Computed values

SrLaPt2As2 (P-3m1, #164) by DFT (r2SCAN) → EPC constant λ 0.30, relative contribution of the three lowest phonon branches to λ 34 %, superconducting transition temperature 0.00 K, anisotropic superconducting transition temperature 0.00 K, Sommerfeld constant γ including the electron-phonon factor (1 + λ) 3.8 mJ/(K² mol of formula units), electronic density of states N(E_F) for both spin directions 0.20 per eV per atom
BaRuIrGe2 (I-4m2, #119) by PBEsol + spin-orbit coupling → EPC constant λ 0.24, relative contribution of the three lowest phonon branches to λ 43 %, superconducting transition temperature 0.00 K, anisotropic superconducting transition temperature 0.00 K, Sommerfeld constant γ including the electron-phonon factor (1 + λ) 5.5 mJ/(K² mol of formula units), electronic density of states N(E_F) for both spin directions 0.38 per eV per atom